Computed values

formula; symmetry; theory; remark; result
tetragonal Y2ScZn3; P4/mmm, no. 123; r²SCAN+SOC; -; unit cell volume (6 atoms) 127.2 Å³
Rb2MgMnF6; P4/mmm; mBEEF; not the ground state; "unit-cell volume 146.2 Å³; number of atoms in the cell 10"